First-principles data

Compound; Space group; System; Method; Remark; Result
tetragonal Nb3Si2(100) on monoclinic MgWO4(010); -; -; r²SCAN+rVV10 with HSE06 band edges; this method failed a lab check: a barrier's change between two metals on one substrate; "Schottky barrier height for electrons 0.498 eV; Schottky barrier height for holes 4.32 eV"
monoclinic Ba2CaP2; P21/c; -; hybrid DFT (HSE06); -; "Nv*K* (electrons, HSE06) 2.2; effective mass m* of electrons along the axis of smallest mass from the HSE06 hybrid functional 0.55 m_e; maximum eigenvalue of the electron effective mass tensor at the HSE06 level 2.83 m_e; minimum vertical separation between the two lowest conduction bands near the CBM (HSE06) 0.15 eV; assured n-type complexity factor calculated with the HSE06 hybrid functional 2.2; assured electron density-of-states effective mass (HSE06) 1.96 m_e"
spinel CdGa2O4; Fd-3m; -; DFT-PBEsol; without LO-TO splitting; highest Γ-point phonon frequency 692 cm^-1
NaI; Fm-3m; holes; HSE06 + SOC; -; "absolute Seebeck coefficient S(T = 600 K) at doping level N = 1e+18 cm⁻³ 700 μV K⁻¹; absolute Seebeck coefficient S(T = 600 K) at doping level N = 1e+19 cm⁻³ 502 μV K⁻¹; absolute Seebeck coefficient S(T = 600 K) at doping level N = 1e+20 cm⁻³ 307 μV K⁻¹; absolute Seebeck coefficient S(T = 600 K) at doping level N = 1e+21 cm⁻³ 136 μV K⁻¹"
cubic MnIr3; Pm-3m; -; DFT (r2SCAN); -; "phonon free energy at 50 K 28 meV per atom; phonon free energy at 100 K 24 meV per atom; phonon free energy at 200 K 4 meV per atom; phonon free energy at 298 K -27 meV per atom; phonon free energy at 600 K -166 meV per atom; phonon free energy at 1000 K -410 meV per atom"
tetragonal BaIn2Ga2; I4/mmm; (110) biaxial strain, ε∥ = +3.6%, ε⊥ = 0; DFT (r2SCAN); -; "average nearest-neighbour interatomic distance 2.950 angstrom; shortest Ba–X distance (X in the first shell) 3.634 angstrom; maximum distance from Ba to its first-shell neighbors 3.809 angstrom"
trigonal KNaZn2P2; P-3m1; -; hybrid DFT (HSE06); -; "computed minimum vertical gap between the valence and conduction bands 1.79 eV; computed band gap in the presence of spin-orbit coupling 1.78 eV"
tetragonal K5AgO2S; P4/mmm; N-on-O substitution (N_O), at the chemical potential limit most favorable to the defect; r²SCAN+rVV10 with HSE06 band edges; -; E_form (EF at midgap) 2.99 eV